* S23Sn12Te [R3, #146]: HSE06+D3 volume 22 Å³ per atom
* ordered MgSn0.5Si0.5P2 [I-4, #82]: hybrid DFT (HSE06) theoretical band gap 2.3 eV